Simulation summary

Calculations on KGaNpO5 (space group #15) with r2SCAN meta-GGA yield a ΔE_hull of 81 meV per atom, an energy of cohesion of 5.34 eV per atom, a density ρ of 5.69 g/cc and a formation energy per atom including spin-orbit coupling of -2.598 eV per atom.
Calculations on ScPuCl5 (space group #15) with r2SCAN+rVV10 yield a ΔE_hull of 94 meV per atom, an energy of cohesion of 4.43 eV per atom, a density ρ of 4.17 g/cc and a formation energy per atom including spin-orbit coupling of -2.323 eV per atom.
With r2SCAN meta-GGA, we obtain for Na3MgRu2O6 (space group #2) a ΔE_hull of 12 meV per atom, an energy of cohesion of 4.59 eV per atom and a density ρ of 5.19 g/cc.
Calculations on C19H12F6O (space group #7) with r2SCAN+rVV10 yield a ΔE_hull of 256 meV per atom, an energy of cohesion of 5.21 eV per atom and a density ρ of 1.65 g/cc.
With r2SCAN meta-GGA, we obtain for KNb5O13 (space group Pbcm) a ΔE_hull of 0.0 meV per atom, an energy of cohesion of 6.56 eV per atom and a density ρ of 4.58 g/cc.
With r2SCAN meta-GGA, we obtain for CuWO3F2 (space group P21/m) a ΔE_hull of 0.0 meV per atom, an energy of cohesion of 5.29 eV per atom, a density ρ of 6.23 g/cc and a formation energy per atom including spin-orbit coupling of -2.120 eV per atom.
Calculations on C8H11N5O4 (space group #2) with r2SCAN+rVV10 yield a ΔE_hull of 133 meV per atom, an energy of cohesion of 4.81 eV per atom and a density ρ of 1.63 g/cc.
Calculations on PbCH5SBr3 (space group #6) with r2SCAN meta-GGA yield a ΔE_hull of 4 meV per atom, an energy of cohesion of 3.10 eV per atom, a density ρ of 3.78 g/cc and a formation energy per atom including spin-orbit coupling of -0.432 eV per atom.
With r2SCAN+U+rVV10, we obtain for In4VCl6 (space group #128) a ΔE_hull of 13 meV per atom and a density ρ of 4.06 g/cc.
Calculations on CsRbCaBr4 (space group I4mm) with r2SCAN+rVV10 yield a ΔE_hull of 27 meV per atom, an energy of cohesion of 3.55 eV per atom and a density ρ of 3.50 g/cc.
With r2SCAN meta-GGA, we obtain for CaSbO2Cl (space group #63) a ΔE_hull of 11 meV per atom, an energy of cohesion of 4.60 eV per atom, a density ρ of 4.42 g/cc and a formation energy per atom including spin-orbit coupling of -2.268 eV per atom.
Calculations on AlRuO4 (space group P21/c) with r2SCAN meta-GGA yield a ΔE_hull of 7 meV per atom, an energy of cohesion of 5.53 eV per atom and a density ρ of 5.43 g/cc.